According to DFT (r2SCAN), Ta2MoFe6 (P63mc) has a unit cell volume of 480.2 Å³, a number of formula units Z of 4 and a volume per atom of 13.34 Å³.